Mn3Si2Se6 (P-31c) was studied in r2SCAN+DMFT at 600 K with no U on the anions, paramagnetic, at long wavelengths, where its DMFT refractive index n in the long-wavelength limit equals 2.568. Within r2SCAN+DMFT at 600 K with no U on the anions, paramagnetic, at long wavelengths, CaV4O10 (Pmm2) is found to have a DMFT refractive index n in the long-wavelength limit of 2.24.